DFT results

Formula; Theory; Remark; Result
Ti3Tc on a-Al2O3; r²SCAN; a learned potential made the glass; "Φm of the separated electrode 3.541 eV; unrelaxed interfacial separation energy per unit area 3.685 J/m2"
AlMg on amorphous Al2O3; r²SCAN; a learned potential made the glass; "Φm of the separated electrode 3.54 eV; unrelaxed interfacial separation energy per unit area 1.64 J/m2"
Zr3Mo on a-HfSiO4; r²SCAN; a learned potential made the glass; "Φm of the separated electrode 3.246 eV; unrelaxed interfacial separation energy per unit area 2.662 J/m2"
crystalline W3ZrN4 on a-Al2O3; r²SCAN; a learned potential made the glass; "Φm of the separated electrode 4.478 eV; unrelaxed interfacial separation energy per unit area 1.311 J/m2"
crystalline Mo3AlC4 on a-HfO2, interfacial oxygen 7 nm⁻²; r²SCAN; a learned potential made the glass; Φm of the separated electrode 5.439 eV
crystalline Hf3ZrN4 on a-Al2O3; r²SCAN; a learned potential made the glass; "Φm of the separated electrode 4.711 eV; unrelaxed interfacial separation energy per unit area 0.885 J/m2"
crystalline Pt on amorphous ZrO2; r²SCAN; a learned potential made the glass; "Φm of the separated electrode 5.743 eV; unrelaxed interfacial separation energy per unit area 1.398 J/m2"
crystalline NiRh on amorphous HfO2 with 2 O/nm² between them; r²SCAN; a learned potential made the glass; "Φm of the separated electrode 5.548 eV; unrelaxed interfacial separation energy per unit area 1.709 J/m2"
crystalline Ti3MoN4 on a-HfO2, interfacial oxygen 4.5 nm⁻²; r²SCAN; a learned potential made the glass; Φm of the separated electrode 6.268 eV
Ru3Ag on a-ZrO2; r²SCAN; a learned potential made the glass; "Φm of the separated electrode 4.177 eV; unrelaxed interfacial separation energy per unit area 1.110 J/m2"
largely disordered IrSc on a-HfSiO4, interfacial oxygen 4.5 nm⁻²; r²SCAN; a learned potential made the glass; Φm of the separated electrode 3.491 eV
MgPt on a-HfO2; r²SCAN; a learned potential made the glass; "Φm of the separated electrode 3.522 eV; unrelaxed interfacial separation energy per unit area 2.286 J/m2"
Ni on amorphous HfSiO4; r²SCAN; a learned potential made the glass; "Φm of the separated electrode 4.388 eV; unrelaxed interfacial separation energy per unit area 1.091 J/m2"
crystalline NbTaN2 on a-ZrO2, interfacial oxygen 2 nm⁻²; r²SCAN; a learned potential made the glass; "Φm of the separated electrode 5.057 eV; unrelaxed interfacial separation energy per unit area 3.992 J/m2"
largely disordered W3Y on a-HfO2; r²SCAN; a learned potential made the glass; "Φm of the separated electrode 3.257 eV; unrelaxed interfacial separation energy per unit area 4.017 J/m2"
IrTa on amorphous HfO2; r²SCAN; a learned potential made the glass; "Φm of the separated electrode 4.11 eV; unrelaxed interfacial separation energy per unit area 3.53 J/m2"
largely disordered Be3Pb on a-Al2O3, interfacial oxygen 7 nm⁻²; r²SCAN; a learned potential made the glass; Φm of the separated electrode 4.666 eV
crystalline Ru3Pt on a-HfSiO4; r²SCAN; a learned potential made the glass; "Φm of the separated electrode 5.197 eV; unrelaxed interfacial separation energy per unit area 0.944 J/m2"